Computed values

crystal & space group & case & method & remark & result & measured \\
\hline
hcp In & - & - & r2SCAN & - & D$_{calc}$ 7.191 g/cm^3; average distance from each atom to its closest neighbor 3.309 Å; length of lattice vector a 3.309 Å; lattice parameter c 5.593 Å; mean In-site bond distance (CN = 12) 3.348 Å & In (phase not stated): density 7.28 g/cm³ (4.2 K) \\
MnP-type ZrTe & - & - & r2SCAN & - & s$_{11}$(0 K) 14.7 1/TPa; s$_{22}$(0 K) 12.4 1/TPa; s$_{33}$(0 K) 9.93 1/TPa; s$_{12}$(0 K) -6.56 1/TPa; s$_{13}$(0 K) -5.46 1/TPa; s$_{23}$(0 K) -0.83 1/TPa & - \\
D022 NbGa$_3$(101) slab & - & - & r2SCAN & - & γ$_{surf}$ 1.5 J/m² & - \\
La2AuAs2O & C2/m & electrons & HSE06 with spin–orbit coupling & - & Seebeck coefficient at 600 K and a carrier concentration of 1e+18 cm⁻³ -104 μV K⁻¹; Seebeck coefficient at 600 K and a carrier concentration of 1e+19 cm⁻³ -305 μV K⁻¹; Seebeck coefficient at 600 K and a carrier concentration of 1e+20 cm⁻³ -189 μV K⁻¹; Seebeck coefficient at 600 K and a carrier concentration of 1e+21 cm⁻³ -62 μV K⁻¹ & - \\
Nb$_5$Se$_4$ & I4/m & dilute Fe impurity & r2SCAN & it replaces Nb; with a chemical potential of -0.05 eV for the replaced atom & enthalpy of solution from the pure element 0.84 eV & - \\
Fe$_7$Si & I4/mmm & - & SCAN+rVV10 & - & net magnetization 2.1 μB per atom & - \\
FePd$_2$ & I4/mmm & - & r2SCAN & - & n(Fe 3d) per atom summed over filled states 6.5; normalized first moment of the occupied Fe 3d projected density of states about E$_F$ -3.48 eV; n(Pd 4d) per atom summed over filled states 9.3; normalized first moment of the occupied Pd 4d projected density of states about E$_F$ -3.07 eV & - \\
Ca$_2$SbH & Cmcm & - & diffusion Monte Carlo on cohesion (with LDA's fixed nodes) & - & DMC cohesive energy 3.16 eV/atom & - \\